Crystal	Space group	System	Method	Remark	Result
bismuth aluminum selenide (Bi₃AlSe₆)	R3m, rhombohedral	-	PET-OMAD-S+D3(BJ) (machine-learned potential)	-	atomic volume 24.6 Å³/atom
rubidium yttrium vanadium chloride (RbYVCl₆)	P3̄1c, trigonal	-	r²SCAN + SOC	-	orbital moment μL of V for spins parallel to the c axis -0.024 Bohr magnetons; μ_orb of V (spins ∥ [1 1̄ 0]) -0.024 Bohr magnetons
Y2ZnAl	P4/mmm	-	HSE06 hybrid DFT	-	electronic density of states near the Fermi level (within about 0.2 eV) 0.454 states/eV per atom; average Fermi velocity 4.855 10⁵ m/s; Voigt–Reuss–Hill shear modulus 45.31 GPa; Hill Young's modulus EH 110.0 GPa; C11 97.83 GPa; C12 44.39 GPa
thallium copper tantalum sulfide (Tl₃Cu₃Ta₂S₈)	C2, monoclinic	Ti dopant on a Ta site (TiTa)	r²SCAN+rVV10 with HSE06 band edges	further charges may be stable	unpaired-electron count n_unp at a net charge of 0 1; unpaired-electron count n_unp at a net charge of -1 0.00
Sr-Cu-Zn compound Sr₂Cu₄Zn₅	C2/m, monoclinic	-	r2SCAN meta-GGA	-	real part ε1 of the complex permittivity for 633 nm light -16; imaginary part of the dielectric constant at a wavelength of 633 nm 12
Pd₂B/ZnO(0001) interface	-	-	r²SCAN with HSE06 band edges	this method failed its lab check	hole Schottky barrier 2.28 eV
xenon	P6₃/mmc, hexagonal	at 3 GPa	rVV10	-	lowest optical phonon frequency at Γ (imaginary shown as negative) 40.70 cm^-1
barium strontium beryllium oxide (Ba₂SrBeO₄)	P2₁/m, monoclinic	(111̄) slab	band alignment in G0W0 (on r²SCAN's bands)	about 1.3 eV more on a face of like energy; the crystal distorts in a learned potential	IP (G0W0, most stable surface) 3.74 eV; surface EA (G0W0) -0.50 eV
LaSiAs₃	Pna2₁, orthorhombic	-	r2SCAN meta-GGA	-	me* 0.45 m0
uranium tantalum sulfide (U₂TaS₆)	P2₁/c, monoclinic	-	r²SCAN shifted to the HSE06 gap	-	refractive index at 589 nm for light polarized along b 2.99; refractive index n for 589 nm light polarised almost normal to the a–b plane 3.08; refractive index at 589 nm in a direction 5° from the a axis 3.09
Ti-V-Fe-Ru compound TiVFeRu	P4mm, tetragonal	-	r2SCAN meta-GGA	-	orbital-resolved DOS at EF for Ti 3d (eV⁻¹ per Ti atom) 0.54; orbital-resolved DOS at EF for V 3d (eV⁻¹ per V atom) 1.02; orbital-resolved DOS at EF for Fe 3d (eV⁻¹ per Fe atom) 0.52; orbital-resolved DOS at EF for Ru 4d (eV⁻¹ per Ru atom) 0.27
orthorhombic lutetium chromite (121)	-	-	r²SCAN+U	-	CO adsorption energy at a metal or metalloid cation site -0.84 eV
lithium indium tin chloride (LiInSnCl₄)	P2₁/m, monoclinic	-	r²SCAN+rVV10	-	E_above_hull 86 meV atom⁻¹; cohesive energy Ec 3.21 eV atom⁻¹; density 3.29 g/cm³; spin-orbit-corrected formation energy per atom -1.350 eV atom⁻¹
ZrTi₆C₂N₅	Cm, monoclinic	-3% uniaxial strain along [010]	MS2	-	electronic density of states near the Fermi level (within about 0.4 eV) 0.320 states/eV per atom
calcium tungstate	I4₁/a, tetragonal	vacant O site (VO)	r²SCAN with HSE06 band edges	further charges may be stable	trap level Et − Ev (2+/1+) 2.41 eV; trap depth Ec − Et (2+/1+) 3.27 eV; trap level Et − Ev (1+/0) 3.63 eV; trap depth Ec − Et (1+/0) 2.06 eV
manganese tantalum sulfide (MnTaS₄)	Pmn2₁, orthorhombic	-	r²SCAN+rVV10	-	G 25.4 GPa; modulus of elasticity 63.0 GPa; Poisson's ratio 0.24; density 5.26 g/cm³; bulk modulus under hydrostatic loading 33.4 GPa; AU 6.3
barium iron tantalum oxide (Ba₄FeTaO₈)	Cmmm, orthorhombic	-	r²SCAN+U	-	E_above_hull 0.0 meV atom⁻¹; density 6.85 g/cm³; spin-orbit-corrected formation energy per atom -2.989 eV atom⁻¹
Mg-Al compound Mg₁₃Al₁₄	Im3̄m, cubic	(211) slab, outermost layer Al, subsurface Mg₂Al₂	r2SCAN meta-GGA	-	specific surface energy 0.71 J/m2
KMoTeO₆	P3̄1c, trigonal	-	r2SCAN meta-GGA	-	basal-plane hole effective mass 1.5 m0
KAc2US6	R3	-	r²SCAN+rVV10	-	electron eff. mass (ab plane) 14 m0; effective electron mass in the c direction 10 m0
ordered ZnGe₀.₅Si₀.₅As₂	I4̄2m, tetragonal	-	r2SCAN meta-GGA	-	atomic volume 22.0 Å³/atom
amorphous SrTiO3	-	Eu on Sr's site	HSE06 hybrid DFT	this method failed its lab check; a learned potential made the glass; the carrier often lies away from the defect	standard deviation of the (0/-1) trap level above EV among sites 0.15 eV
La6MnGe2S14	P3	at 600 K	r2SCAN meta-GGA	-	a-axis phonon thermal conductivity κph 0.98 W/(m·K); b-direction phonon thermal conductivity kph 0.98 W/(m·K); LTC along the c-axis 1.2 W/(m·K)
sodium zinc phosphide (Na₄ZnP₂)	R3̄m, rhombohedral	-	DFT (PBEsol)	-	bulk modulus B 26 GPa
CsNiCoCl6	P312	-	r²SCAN+U+rVV10 shifted to the HSE06 gap	-	ordinary refractive index at 589 nm 1.93; refractive index nc at 589 nm 1.87
HfTiN2	P63/mmc	-	r2SCAN meta-GGA	-	atomic volume 10.7 Å³/atom
Ba-Au-In compound BaAu₂In	R3̄m, rhombohedral	-	r2SCAN meta-GGA	-	L* (CIELAB colour) 78; CIELAB red-green coordinate a* 4; b* (CIELAB color) 16; C* (CIELAB color) 16
Co-Pt-Ni compound CoPtNi₂	P4/mmm, tetragonal	neutral Ni-on-Pt antisite defect (NiPt), 32-atom cell, from the pure elements	SevenNet-0 (machine-learned potential)	-	E_f 0.46 eV
Li2In2GeSe6	Cc	-	r²SCAN+rVV10 and r²SCAN	-	stiffness matrix element C44 14.2 GPa; stiffness matrix element C55 17.6 GPa; stiffness matrix element C66 17.2 GPa; stiffness matrix element C15 -3.9 GPa; stiffness matrix element C25 -1.9 GPa; stiffness matrix element C35 -2.9 GPa
Sr₂AlO₃Cl	P4/nmm, tetragonal	-	HSE06 hybrid DFT	-	calculated Eg (direct) 6.17 eV; calculated band-gap energy (incl. SOC) 5.40 eV
sphene (calcium titanium silicate)	C2/c, monoclinic	vacant Ti site (VTi), in the growth that favours it most	r²SCAN with HSE06 band edges	-	defect formation energy at the valence band maximum (q = -4) 15.30 eV
Ba₄Co₂NbMoO₁₂	Cmmm, orthorhombic	-	r²SCAN+U	-	E_above_hull 19 meV atom⁻¹; density 6.54 g/cm³